At the r2SCAN with hybrid band edges level, amorphous Si0.9P0.1O2.05 on 4H-SiC (remark: a learned potential made the glass) shows a valence band offset (VBO, barrier for holes from the semiconductor into the insulator) of 3.191 eV.

At the r2SCAN with hybrid band edges level, amorphous Ga0.6Zr0.4O1.24N0.31 on 4H-SiC (remark: a learned potential made the glass) shows a valence band offset (VBO, barrier for holes from the semiconductor into the insulator) of 1.55 eV.

According to r2SCAN with hybrid band edges, the GaN/La$_{0.7}$Sr$_{0.3}$O$_{1.35}$ interface (remark: a learned potential made the glass) has a valence band offset (VBO, barrier for holes from the semiconductor into the insulator) of 0.0380 eV.

According to r2SCAN with HSE06 band edges, crystalline Os$_{3}$Zn/ZrO$_{2}$, with 4.5 interfacial O atoms per nm² (remark: a learned potential made the glass; doubtful) has a Schottky barrier Φ$_{p}$ of 2.977 eV.

At the r2SCAN with HSE06 band edges level, GaLu/ZrO$_{2}$ (remark: a learned potential made the glass; doubtful) shows a Schottky barrier Φ$_{p}$ of 4.329 eV.

At the r2SCAN with HSE06 band edges level, largely disordered Zr$_{3}$Al/HfO$_{2}$, with 7 interfacial O atoms per nm² (remark: a learned potential made the glass; doubtful) shows a Schottky barrier Φ$_{p}$ of 4.486 eV.

According to r2SCAN with HSE06 band edges, crystalline Ta$_{3}$NbC$_{4}$/HfO$_{2}$, with 7 interfacial O atoms per nm² (remark: a learned potential made the glass; doubtful) has a Schottky barrier Φ$_{p}$ of 3.877 eV.

According to r2SCAN with hybrid band edges, the 4H-SiC/La$_{2}$Si$_{2}$O$_{7}$ interface (remark: a learned potential made the glass) has a valence band offset (VBO, barrier for holes from the semiconductor into the insulator) of 1.87 eV.

According to r2SCAN with HSE06 band edges, AlCo on amorphous ZrO2 (remark: a learned potential made the glass; doubtful) has a Schottky barrier Φ$_{p}$ of 3.93 eV.

According to r2SCAN with HSE06 band edges, crystalline Zr$_{3}$TiN$_{4}$/Al$_{2}$O$_{3}$ (remark: a learned potential made the glass; doubtful) has a Schottky barrier Φ$_{p}$ of 5.264 eV.

According to r2SCAN with HSE06 band edges, largely disordered CrHf/HfO$_{2}$ (remark: a learned potential made the glass; doubtful) has a Schottky barrier Φ$_{p}$ of 4.349 eV.

At the r2SCAN with HSE06 band edges level, crystalline PtV/Al$_{2}$O$_{3}$ (remark: a learned potential made the glass; doubtful) shows a Schottky barrier Φ$_{p}$ of 3.868 eV.

At the r2SCAN with hybrid band edges level, the GaN/Hf$_{0.8}$La$_{0.2}$O$_{1.9}$ interface (remark: a learned potential made the glass) shows a valence band offset (VBO, barrier for holes from the semiconductor into the insulator) of 1.144 eV.

At the r2SCAN with HSE06 band edges level, largely disordered Pb$_{3}$Ir/Al$_{2}$O$_{3}$, with 4.5 interfacial O atoms per nm² (remark: a learned potential made the glass; doubtful) shows a Schottky barrier Φ$_{p}$ of 3.591 eV.

According to r2SCAN with HSE06 band edges, Pd3Tc on amorphous SiO2 (remark: a learned potential made the glass; doubtful) has a Schottky barrier Φ$_{p}$ of 4.69 eV.

At the r2SCAN with HSE06 band edges level, Pt3Lu on amorphous Al2O3 (remark: a learned potential made the glass; doubtful) shows a Schottky barrier Φ$_{p}$ of 3.73 eV.